Simulation summary

- Co2NiCu (space group I4/mmm): GGA-PBE (remark: another spin order may be lower) net moment per formula unit 3.84 μB
- ZnMnN (space group Cm): r²SCAN net moment per formula unit 0.00 μB
- Mg₄In₂O₆(O₂) (space group P1): r²SCAN net moment per formula unit 0.00 μB
- CuCoF₄ (space group Cmmm): r²SCAN+U net moment per formula unit 2.00 μB